Task: estimate the r2SCAN+rVV10 result for Ba2SrO6 (I4/mmm).
Answer: density 5.44 g cm⁻³, formation energy ΔE_cp relative to the most competing phases 27 meV/atom and cohesive energy E_c 4.75 eV per atom